HSE06+D3(BJ) predicts that monoclinic Hf2 Se8 Ta1 Ti1 [P2/m, No. 10] has a density of states within about 0.4 eV of the Fermi level of 0.265 states/eV per atom.
r²SCAN with spin–orbit coupling predicts that holes in rhombohedral Hg5 Se1 Te4 [R3m, No. 160] (remark: The undoped crystal's own electrons and holes change the coefficient by 10 μV/K or more up to 10¹⁹ per cm³ at 300 K, up to 10²⁰ at 600 K and up to 10²⁰ at 900 K, and the second set's often at heavier doping and lower temperature too. Those values, of which some even have their sign reversed, hang on the overlap, and on giving electrons and holes the same relaxation time. r2SCAN can close a real gap. HSE06 gives these bands no gap) has a Seebeck coefficient at 300 K (doping 1e+18 per cm³) of 14 μV/K, a Seebeck coefficient at 300 K (doping 1e+19 per cm³) of 89 μV/K, a Seebeck coefficient at 300 K (doping 1e+20 per cm³) of 76 μV/K and a Seebeck coefficient at 300 K (doping 1e+21 per cm³) of 23 μV/K.
r²SCAN+rVV10 predicts that 4H SiC(10-10) covered by hexagonal Ti₂GaN(0001) has a shortest distance across of 2.08 Å and an interface dipole of 0.22 eV.
GGA-PBEsol predicts that Ti2MnFe [Pm-3m] has a magnetocrystalline anisotropy per volume (positive for an easy axis) of 0.000 MJ/m³, an orbital moment of the most magnetic element of 0.012 μB, an energy relative to the Fm-3m order of -2.367 meV/atom, a Poisson's ratio (Hill average) of 0.307, a longitudinal speed of sound in a polycrystal of 6.799 km/s and a transverse speed of sound in a polycrystal of 3.585 km/s.
r²SCAN predicts that tetragonal Ga2 Mg1 N4 Si1 [I-42m, No. 121] has an electron Frohlich coupling of 0.626, an electron polaron binding of 61 meV, an electron polaron mass of 0.31 m_e, a hole Frohlich coupling of 1.29, a hole polaron binding of 126 meV and a hole polaron mass of 1.5 m_e.
r²SCAN gives rhombohedral Ce1 Cs2 F12 Pd3 [R-3m, No. 166] an energy above hull of 92 meV/atom, a cohesive energy of 4.02 eV/atom and a density of 4.73 g/cm³.
r²SCAN gives hexagonal As2 Ca2 Cu1 Ni1 [P-6m2, No. 187] a resistivity times mean free path along worst axis of 149 ×10⁻¹⁶ Ω m².
r²SCAN gives MgTaSn [P4/nmm] (remark: metallic, and in good metals electrons carry most of the heat) a bulk over shear modulus of 2.45, a longitudinal sound speed of 4.07 km/s, a transverse sound speed of 2.09 km/s, a mean sound speed of 2.34 km/s, a Debye temperature of 253 K and a minimum lattice thermal conductivity of 0.60 W/(m K).
r²SCAN predicts that LaNi2Si [P63/mmc] has a width of hyperbolic range of 0.00 eV and a mean interband ε2 from 800 to 2500 nm of 26.
r²SCAN+rVV10 predicts that a chemically disordered alloy of As₂Te₂.₂₂₂Se₀.₇₇₈ [C2/m, No. 12] has a mixing energy of 7.0 meV/atom, an interaction parameter of 0.061 eV per shared site, a density of 5.83 g/cm³ and a volume above Vegard's law of 1.0 %.
r²SCAN+rVV10 with HSE06 band edges predicts that Fm-3m PbS(100) on R-3c TeO3(10-11) has a valence offset (film less substrate) of 3.53 eV.
r²SCAN+rVV10 gives monoclinic Al1 Cs1 P2 S4 Se3 [C2, No. 5] a quadrupole coupling size (Al) of 2.60 MHz, a highest NQR line (Al) of 0.760 MHz, a field gradient Vzz (P) of 2.41 ×10²¹ V/m² and a field gradient's asymmetry (P) of 0.34.